Simulation summary

Rh [Fm-3m]; GGA-PBEsol (remark: doubtful); elastic constant C44 217.9 GPa [experiment: C44 = 184 GPa (single crystal)]
Ge2PdPtSe2 [P2_1]; r2SCAN+rVV10; formation energy -0.5 eV per atom
NbO4Sc [P-4m2], at a pressure of 8 GPa; GGA-PBE; hole mass (harmonic mean over directions) 1.253 m_e
FHK2 [P4/mmm], under biaxial strain of +3% in the (110) plane, other dimensions fixed; GGA-PBEsol; hole mass (harmonic mean over directions) 1.279 m_e; energy relative to the unstrained cell 5.776 meV/atom; mean in-plane stress, positive in tension 1.421 GPa
Ba2C6IrSi [P-6m2]; r2SCAN, from the optical spectrum; plasma energy of the free electrons 4.22 eV
CdI2-type Se2Sn, two-dimensional crystal, N = 5 layers; PBE+D3(BJ); cleavage energy 0.4 J/m²
CaLiN [Pnma]; r²SCAN; hole mass in the heaviest direction 10.05 mₑ; holes' distance to the next band at their edge 0.26 eV; electrons' least distance to the next band, among the states near their edge 0.68 eV; holes' least distance to the next band, among the states near their edge 0.03 eV; mean mass of the heavier carrier 2.77 mₑ
CuLiO4Pb [Imma]; r²SCAN; volume 13 Å³ per atom